Calculated properties

## CdMoTeO6 (P-421m)
r2SCAN+rVV10 results
D<sub>calc</sub>: 5.76 g/cc
cohesive energy: 4.67 eV atom⁻¹
experiment: density = 5.682 g/cm³ (tetragonal, X-ray density)

## tetragonal AsLi<sub>4</sub>PbRh<sub>2</sub> (#122), NSP calculation
r2SCAN results
D<sub>calc</sub>: 7.38 g/cc
cohesive energy: 3.34 eV atom⁻¹
D(E<sub>F</sub>): 0.40 per eV per atom

## LiHf3N4 (R-3m)
r2SCAN results
D<sub>calc</sub>: 10.76 g/cc
energy above the lowest-energy combination of other phases: 80 meV/atom
cohesive energy: 6.72 eV atom⁻¹
D(E<sub>F</sub>): 0.14 per eV per atom

## trigonal Br<sub>7</sub>SeTa<sub>3</sub> (#156)
r2SCAN+rVV10 results
D<sub>calc</sub>: 6.95 g/cc
energy above the lowest-energy combination of other phases: -34 meV/atom
cohesive energy: 4.51 eV atom⁻¹

## monoclinic BaS<sub>3</sub>V (#14)
r2SCAN results
D<sub>calc</sub>: 3.94 g/cc
cohesive energy: 4.65 eV atom⁻¹
D(E<sub>F</sub>): 0.41 per eV per atom
experiment: BaS3V (hexagonal, P63/mmc): density = 4.28 g/cm³ (X-ray diffraction)

## monoclinic LiMg<sub>2</sub>Mn<sub>3</sub>O<sub>8</sub> (#8)
r2SCAN+U results
D<sub>calc</sub>: 4.05 g/cc

## cubic CdNSc<sub>3</sub> (#221)
PBEsol results
D<sub>calc</sub>: 5.03 g/cc
D(E<sub>F</sub>): 0.39 per eV per atom

## MnRhSi (Pnma)
r2SCAN results
D<sub>calc</sub>: 7.40 g/cc
energy above the lowest-energy combination of other phases: -86 meV/atom
cohesive energy: 5.17 eV atom⁻¹
D(E<sub>F</sub>): 0.26 per eV per atom

## orthorhombic Ir<sub>15</sub>Li<sub>2</sub>Mo<sub>3</sub> (#63), NSP calculation
r2SCAN results
D<sub>calc</sub>: 18.82 g/cc
cohesive energy: 6.60 eV atom⁻¹
D(E<sub>F</sub>): 0.666 per eV per atom

## trigonal F<sub>6</sub>PbRb<sub>2</sub> (#164)
r2SCAN results
D<sub>calc</sub>: 5.20 g/cc
energy above the lowest-energy combination of other phases: -56 meV/atom
cohesive energy: 3.70 eV atom⁻¹

## rhombohedral GaSbTeZn (#160)
r2SCAN+rVV10 results
D<sub>calc</sub>: 5.63 g/cc
energy above the lowest-energy combination of other phases: 25 meV/atom
cohesive energy: 2.85 eV atom⁻¹

## triclinic Cu<sub>9</sub>H<sub>2</sub>O<sub>20</sub>P<sub>4</sub> (#2)
r2SCAN results
D<sub>calc</sub>: 4.49 g/cc
energy above the lowest-energy combination of other phases: -13 meV/atom
cohesive energy: 4.62 eV atom⁻¹

## rhombohedral BC<sub>2</sub>N (#160)
r2SCAN results
D<sub>calc</sub>: 3.48 g/cc
energy above the lowest-energy combination of other phases: 281 meV/atom
cohesive energy: 6.96 eV atom⁻¹

## trigonal IrLaLuO<sub>6</sub> (#149)
r2SCAN results
D<sub>calc</sub>: 7.67 g/cc
cohesive energy: 6.03 eV atom⁻¹

## rhombohedral Al<sub>3</sub>Li<sub>4</sub>Zn (#160)
r2SCAN results
D<sub>calc</sub>: 2.37 g/cc
energy above the lowest-energy combination of other phases: -15 meV/atom
cohesive energy: 2.55 eV atom⁻¹
D(E<sub>F</sub>): 0.18 per eV per atom

## trigonal B<sub>2</sub>CdO<sub>6</sub>Ti (#149)
r2SCAN results
D<sub>calc</sub>: 4.50 g/cc
energy above the lowest-energy combination of other phases: 53 meV/atom
cohesive energy: 6.05 eV atom⁻¹